{"formula": "InGaP2", "sg": "#156", "xc": "PBE", "unit cell volume [Å³]": 94.46, "number of formula units Z": 1, "volume per atom [Å³]": 23.62}
{"formula": "Hf2Zr2NbN5", "sg": "#166", "xc": "PET-OMat-S (machine-learned potential)", "unit cell volume (hexagonal axes) [Å³]": 352.0, "number of atoms in the cell": 30}
{"formula": "bcc Na", "xc": "PBEsol, at 300 K with vibrations, on the crystal relaxed again in that", "cell volume (2 atoms) [Å³]": 76.66}
{"formula": "Li2Al2SeTe3", "sg": "#156", "xc": "r2SCAN+rVV10", "volume of the conventional unit cell [Å³]": 223.2, "number of formula units Z": 1}
{"formula": "Tb2Ni2Zn", "sg": "Immm", "xc": "PBEsol", "cell volume [Å³]": 177.0, "number of atoms in the cell": 10}
{"formula": "zinc-blende SiGe", "xc": "PBE", "cell volume V [Å³]": 175.3, "number of formula units Z": 4}
{"formula": "ordered Cd0.8Zn0.2S0.2Te0.8", "sg": "#8", "xc": "MACE-MPA-0 (machine-learned potential)", "cell volume V (20 atoms) [Å³]": 657.1, "volume per atom [Å³]": 32.86}
{"formula": "CuHgZnAlTe4", "sg": "#82", "xc": "r2SCAN+rVV10", "unit-cell volume (Z = 2) [Å³]": 464.3, "volume per atom [Å³]": 29.02}